B19 WIr in Pmma, no. 51 | r2SCAN | maximum distance from W to its first-shell neighbors: 2.799 angstrom
Ta3NbW2Ag2 in Pmm2, at 6 GPa | r2SCAN | maximum distance from W to its first-shell neighbors: 2.747 angstrom | relative volume variation: -2.883 %